Calculated properties

Formula & Space group & Functional & Remark & Result \\
\hline
NaBiNi2O6 & P312 & r2SCAN+U & - & unit cell volume (Z = 1) 136.1 Å³ \\
Sc2CO & #166 & MACE-MPA-0 (machine-learned potential) & - & conventional cell volume (hexagonal axes) 145.4 Å³; number of formula units Z 3 \\
HgGaTe2Cl & #8 & r2SCAN+rVV10 & - & volume of the unit cell (Z = 2) 324.9 Å³ \\
NbMo2 & #164 & MACE-MPA-0 (machine-learned potential) & - & cell volume V 51.00 Å³; number of atoms in the cell 3; volume per atom 17.00 Å³ \\
BaPb3S2Se2 & #166 & PET-OMAD-S (machine-learned potential) & - & unit-cell volume (hexagonal axes, 24 atoms) 687.7 Å³ \\
BaFe2Si2N & #139 & r2SCAN+rVV10 & - & unit cell volume (Z = 2) 189.2 Å³ \\
NiMoP & #189 & DFT-PBEsol & - & volume of the unit cell (Z = 3) 114.8 Å³; volume per atom 12.76 Å³ \\
hcp indium & - & DFT-PBEsol & - & unit cell volume 51.54 Å³; number of atoms in the cell 2 \\
CaAg2Ga3 & #191 & DFT-PBEsol & - & unit cell volume (Z = 1) 112.7 Å³ \\
InGa2Al2AsP4 & Cm & MACE-MPA-0 (machine-learned potential) & - & volume of the conventional unit cell (20 atoms) 448.0 Å³ \\
Mn2Pd5Sn & #55 & DFT-r2SCAN & - & unit-cell volume (Z = 2) 249.3 Å³ \\
Li2PbIn & #225 & PET-OMat-S (machine-learned potential) & - & cell volume V (16 atoms) 336.1 Å³ \\
CsCuZrSe3 & #63 & r2SCAN+rVV10 & - & conventional cell volume 632.6 Å³; number of formula units Z 4 \\
Mn2FeIn & #216 & PET-OMat-S (machine-learned potential) & not the ground state & unit cell volume 227.3 Å³; number of formula units Z 4 \\
barium monoferrite (BaFe2S4) & - & DFT-r2SCAN & - & volume of the conventional unit cell (Z = 2) 321.6 Å³; volume per atom 22.97 Å³ \\
HfVTi2Si4 & #25 & PET-OMat-S (machine-learned potential) & - & unit-cell volume 122.1 Å³; number of atoms in the cell 8; volume per atom 15.26 Å³ \\